DFT results

Within r2SCAN, ScLaO3 (space group No. 161) is found to have a volume of the conventional unit cell (hexagonal axes, Z = 6) of 400.2 Å³.
Within PBE+U, Li4TiFe3O8 (space group C2/m) is found to have a volume of the conventional unit cell (32 atoms) of 302.7 Å³.
VPSe (space group Immm) was studied in BEEF-vdW, where its volume of the conventional unit cell (Z = 4) equals 186.9 Å³.
Within HISS, HfV2Rh9 (space group P-3m1) is found to have a volume of the conventional unit cell of 163.6 Å³, a number of atoms in the cell of 12 and a volume per atom of 13.64 Å³.
GaAlIn2SbAs3 (space group No. 8) was studied in r2SCAN, where its volume of the conventional unit cell (16 atoms) equals 432.7 Å³ and its volume per atom equals 27.04 Å³.
Within r2SCAN, clinopyroxene MgGeO3 (space group C2/c) is found to have a volume of the conventional unit cell of 434.8 Å³ and a number of atoms in the cell of 40.
Within r2SCAN, CdIr4 (space group No. 166) is found to have a volume of the conventional unit cell (hexagonal axes, Z = 3) of 226.5 Å³ and a volume per atom of 15.10 Å³.
VCrF5 (space group No. 15) was studied in r²SCAN+U, where its volume of the conventional unit cell equals 366.5 Å³ and its number of formula units Z equals 4.
IrNaS2 (space group No. 166) was studied in LDA, where its volume of the conventional unit cell (hexagonal axes) equals 205.0 Å³ and its number of formula units Z equals 3.
Within PET-MAD-S 1.6 (machine-learned potential), BeSe (space group P42/mnm) is found to have a volume of the conventional unit cell (8 atoms) of 143.9 Å³.
In2Ga4AsP3Sb2 (space group C2) was studied in PBEsol, where its volume of the conventional unit cell (Z = 2) equals 597.6 Å³.
AgLi8 (space group No. 139) was studied in PET-OMAD-S (machine-learned potential), where its volume of the conventional unit cell (18 atoms) equals 328.0 Å³.
Within RPBE, rock-salt InN (space group No. 225) is found to have a volume of the conventional unit cell (Z = 4) of 106.9 Å³.
LiZn2GaAl (space group I-4m2) was studied in PBEsol, where its volume of the conventional unit cell equals 171.4 Å³, its number of atoms in the cell equals 10 and its volume per atom equals 17.14 Å³.
Within r²SCAN+rVV10, Li5Sn2 (space group R-3m) is found to have a volume of the conventional unit cell (hexagonal axes) of 374.9 Å³ and a number of formula units Z of 3.
Rb2CaCl2Br2 (space group I4/mmm) was studied in SCAN+rVV10, where its volume of the conventional unit cell equals 481.1 Å³ and its number of atoms in the cell equals 14.
Within r2SCAN, IrPdCuS4 (space group No. 74) is found to have a volume of the conventional unit cell (28 atoms) of 485.0 Å³.
Al6Cu2NiMn3 (space group No. 10) was studied in PBE, where its volume of the conventional unit cell (Z = 1) equals 155.8 Å³.
Al2CoSi (space group No. 11) was studied in r2SCAN, where its volume of the conventional unit cell (16 atoms) equals 213.1 Å³.
cubic BaF2 was studied in r2SCAN, where its volume of the conventional unit cell (Z = 4) equals 241.3 Å³.
Ga3Ru2Y2 (space group No. 12) was studied in GAM, where its volume of the conventional unit cell (14 atoms) equals 265.1 Å³.
Ba15BiCu8W8O48 (space group P1) was studied in r²SCAN+U, where its volume of the conventional unit cell equals 1086 Å³ and its number of formula units Z equals 1.
Within r2SCAN, Sn5Ge3Si2 (space group No. 160) is found to have a volume of the conventional unit cell (hexagonal axes) of 849.3 Å³ and a number of formula units Z of 3.
Ga3Co (space group No. 136) was studied in r2SCAN, where its volume of the conventional unit cell equals 244.5 Å³ and its number of formula units Z equals 4.